| compound | symmetry | system | method | remark | result |
|---|---|---|---|---|---|
| triclinic K<sub>2</sub>ZnSb(SH)S<sub>3</sub> | P-1 | - | r²SCAN | - | elastic constant (C44) 10.3 GPa; elastic constant (C55) 10.6 GPa; elastic constant (C66) 9.7 GPa; elastic constant (C14) 1.6 GPa; elastic constant (C15) -1.0 GPa; elastic constant (C16) -2.3 GPa |
| tetragonal Ti-Ir-Ag compound Ti<sub>2</sub>IrAg | P4/mmm | using the Sc<sub>2</sub>IrAg cell parameters | MACE-MPA-0 (machine-learned potential) | - | lowest optical phonon at the zone centre (negative if imaginary) -76.52 cm⁻¹ |
| tetragonal Y-Co-Zn compound Y<sub>3</sub>Co<sub>2</sub>Zn | P4/mmm | - | PBEsol | - | magnetic moment 0.10 μB per atom |
| monoclinic iron sulfarsenide | P2<sub>1</sub>/c | - | r²SCAN | - | hole mass (along b) 1.7 m_e; hole mass (at 7° from the normal to the bc plane) 2.5 m_e; hole mass (at 7° from c) 5.6 m_e |
| Sc5Ga2Al | I4/mcm | - | r²SCAN | - | electrons per atom (filled shells, Al 3p) 2.9; band centre from the Fermi level (filled shells, Al 3p) -1.63 eV |
| MnRh | Pm-3m | - | r²SCAN | - | highest mode slope 2.4 cm-1/GPa; highest mode Gruneisen parameter 1.89; least Gruneisen parameter of modes from 50 cm-1 1.89; bulk modulus 174 GPa |
| triclinic Y<sub>2</sub>SiO<sub>4</sub>(CO<sub>3</sub>) | P-1 | - | r²SCAN | - | thermal expansion at 300 K (a) 7.4 ppm/K; thermal expansion at 300 K (b) 4.6 ppm/K; thermal expansion at 300 K (c) 9.3 ppm/K |
| monoclinic C<sub>16</sub>H<sub>28</sub>CuN<sub>2</sub>O<sub>2</sub> | C2/c | (100) in-plane biaxial strain of -0.75% | r2SCAN+D3(BJ) | - | largest spin moment on one atom 0.613 μB; energy relative to the unstrained cell -0.047 meV/atom; mean in-plane stress, positive in tension -0.053 GPa |
| CuSiO3 | Pmma | -1.6% biaxial strain in the (001) plane | r2SCAN+D3(BJ) | not the ground state | longest distance from Si to its first shell of neighbours 1.654 Å; strain normal to the (001) plane 2.144 % |
| hexagonal Mg-Co-Rh-Sn compound Mg<sub>3</sub>CoRh<sub>2</sub>Sn<sub>3</sub> | P-62m | - | r²SCAN | - | elastic constant (C11) 181 GPa; elastic constant (C12) 95.2 GPa; elastic constant (C13) 70.6 GPa; elastic constant (C33) 124 GPa; elastic constant (C44) 54.0 GPa |
| monoclinic Ta-Ni-Cu compound TaNi<sub>6</sub>Cu<sub>5</sub> | P2/m | - | EAM (force field) | - | lowest optical phonon at the zone centre (negative if imaginary) 99.16 cm⁻¹ |
| orthorhombic GePb<sub>3</sub>C<sub>3</sub>Sn | Pmm2 | - | rVV10 | - | density of states within about 0.2 eV of the Fermi level 0.248 states/eV per atom; shear modulus (Hill average) 25.90 GPa; Young's modulus (Hill average) 68.31 GPa; Poisson's ratio (Hill average) 0.319 |
| crystalline HfMo/a-Al<sub>2</sub>O<sub>3</sub> | - | - | r2SCAN with HSE06 band edges | a learned potential made the glass; doubtful | hole barrier 4.537 eV |
| AuCd-type MoPt | - | - | r²SCAN | - | root mean square Fermi speed 0.49 ×10⁶ m/s; coupling weighted logarithmic mean phonon energy 19 meV; coupling weighted root mean square phonon energy 21 meV; lambda times mean square phonon energy 180 meV²; phonon energy below which half of lambda lies 20 meV; highest phonon energy 31 meV |
| monoclinic LaInGeS<sub>4</sub> | P2<sub>1</sub> | F<sub>S</sub> defect, at (0.01, 0.26, 0.78), Wyckoff 2a | r2SCAN+rVV10 with HSE06 band edges | - | transition level above valence band (+1/-1) 0.83 eV; transition level below conduction band (+1/-1) 1.34 eV |
| triclinic C<sub>10</sub>H<sub>14</sub>Cl<sub>2</sub>MnN<sub>2</sub>O<sub>2</sub> | P-1 | - | r2SCAN+rVV10 | - | elastic constant (C24) 0.5 GPa; elastic constant (C25) -2.7 GPa; elastic constant (C26) -4.1 GPa; elastic constant (C34) 1.7 GPa; elastic constant (C35) 0.1 GPa; elastic constant (C36) 0.5 GPa |
| TiAl(101)–Zr-terminated SrZrO<sub>3</sub>(101) interface | - | - | r2SCAN+rVV10 | - | spacing 1.55 Å |
| MoRu | R-3m | - | N12 | - | volume 14.5 Å³ per atom |
| La4Cu3MoO12 | P21/m | - | r2SCAN shifted to the HSE06 gap | - | refractive index at 589 nm (at 3° from c) 2.10; refractive index at 589 nm (along b) 2.12; refractive index at 589 nm (nearly perpendicular to the bc plane) 2.16 |
| α′-gallium sesquisulfide | Cc | - | r²SCAN | - | largest shear thickness coupling k2 0.9 %; largest clamped film e31f 0.19 C/m²; largest harvesting figure 0.5 GPa |
| monoclinic C<sub>15</sub>H<sub>12</sub>Br<sub>2</sub>O | Cc | - | r2SCAN+rVV10 | - | elastic constant (C44) 3.3 GPa; elastic constant (C55) 7.9 GPa; elastic constant (C66) 3.0 GPa; elastic constant (C15) 0.5 GPa; elastic constant (C25) 2.6 GPa; elastic constant (C35) -1.6 GPa |
| tetragonal Sc-Ru-Pd compound Sc<sub>4</sub>RuPd<sub>3</sub> | P4/mmm | - | r²SCAN | - | unscreened plasma energy of free electrons 5.43 eV; least unscreened plasma energy over polarisations 5.00 eV; lowest plasmon 10.98 eV; plasmonic quality −ε1/ε2 at 633 nm 0.41; sunlight absorbed by an opaque piece 40 %; daylight through a 10 nm film 44 % |
| orthorhombic V-Ni-Pt compound VNiPt<sub>2</sub> | Pmmn | - | r²SCAN | - | permittivity at 633 nm (ε1) -3.0; permittivity at 633 nm (ε2) 57 |
| orthorhombic La-Ir-In compound LaIr<sub>2</sub>In<sub>5</sub> | Immm | - | r²SCAN | - | electrons per atom (filled shells, In 5s) 1.0; band centre from the Fermi level (filled shells, In 5s) -5.98 eV; electrons per atom (filled shells, In 5p) 2.0; band centre from the Fermi level (filled shells, In 5p) -3.49 eV |